AsSe2 (space group C2/m, monoclinic), atomically thin sheet, 1 ML; MACE-MPA-0+D3(BJ) (machine-learned potential); cleaving energy 0.34 J/m²